Calculated properties

Nd2AuZnSi2 (P-6m2)
functional: HSE06 hybrid DFT
remark: another spin order may be lower
total magnetic moment: 7.33 μB per formula unit